Task: estimate the HSE06 hybrid DFT result for P on Si's site in BaBe2Si2O7 (Pmn21).
Answer: transition level ε(+/-) measured from the VBM 5.90 eV and transition level ε(+/-) measured down from the CBM 1.73 eV

Task: estimate the r2SCAN with HSE06 band edges result for Hᵢ in SbP₅O₁₄ (Pnma).
Answer: transition level ε(+/-) measured from the VBM 3.74 eV and transition level ε(+/-) measured down from the CBM 2.59 eV

Task: estimate the r2SCAN with HSE06 band edges result for Ce vacancy in CeHf3O8 (P-1).
Answer: transition level ε(+/0) measured from the VBM 1.15 eV, transition level ε(+/0) measured down from the CBM 2.77 eV, transition level ε(0/-) measured from the VBM 1.48 eV and transition level ε(0/-) measured down from the CBM 2.44 eV

Q: What does r2SCAN with HSE06 band edges give for interstitial Mg in hexagonal RbMgF3 (P63/mmc) (remark: further charges may be stable)?
A: The transition level ε(2+/+) measured from the VBM is 6.80 eV, the transition level ε(2+/+) measured down from the CBM is 2.50 eV, the transition level ε(+/0) measured from the VBM is 8.09 eV and the transition level ε(+/0) measured down from the CBM is 1.20 eV.

Q: What does r2SCAN with HSE06 band edges give for Al_Sn in Ag₂MgSnS₄ (I4̄)?
A: The transition level ε(0/-) measured from the VBM is 0.09 eV and the transition level ε(0/-) measured down from the CBM is 1.83 eV.

Task: estimate the r2SCAN+rVV10 with HSE06 band edges result for Ge on As's site in K3Ag3As2 (R-3m).
Answer: transition level ε(+/0) measured from the VBM 0.17 eV, transition level ε(+/0) measured down from the CBM 1.47 eV, transition level ε(0/-) measured from the VBM 0.78 eV and transition level ε(0/-) measured down from the CBM 0.85 eV

Q: What does r2SCAN with HSE06 band edges give for V_P in InAlP₂ (I4̄2d) (remark: further charges may be stable)?
A: The transition level ε(3+/+) measured from the VBM is 0.20 eV, the transition level ε(3+/+) measured down from the CBM is 2.16 eV, the transition level ε(+/-) measured from the VBM is 1.54 eV and the transition level ε(+/-) measured down from the CBM is 0.81 eV.

Task: estimate the r2SCAN with HSE06 band edges result for Cl_O in DyMoO₄Cl (C2/m) (8j site at (0.2, 0.31, 0.15)) (remark: 4f levels left out).
Answer: transition level ε(+/0) measured from the VBM 2.41 eV and transition level ε(+/0) measured down from the CBM 1.39 eV

Task: estimate the HSE06 hybrid DFT result for the (C_Si–Ga_Si) defect complex in α-quartz SiO₂.
Answer: transition level ε(0/-) measured from the VBM 2.11 eV and transition level ε(0/-) measured down from the CBM 5.67 eV

Task: estimate the r2SCAN+rVV10 with HSE06 band edges result for Hᵢ in Ga₂TeSe₂ (I4₁md).
Answer: transition level ε(+/-) measured from the VBM 1.49 eV and transition level ε(+/-) measured down from the CBM 1.04 eV

Task: estimate the r2SCAN+rVV10 with HSE06 band edges result for Sn on Bi's site in Bi2MgSe4 (R-3m) (remark: further charges may be stable).
Answer: transition level ε(+/-) measured from the VBM 0.44 eV and transition level ε(+/-) measured down from the CBM 0.76 eV

Q: What does HSE06 hybrid DFT give for the (V_O–Hᵢ) defect complex in monoclinic Ga₂O₃ (remark: the atom fills the vacancy; at or just beyond a band edge in HSE06)?
A: The transition level ε(+/-) measured from the VBM is 4.29 eV and the transition level ε(+/-) measured down from the CBM is -0.11 eV.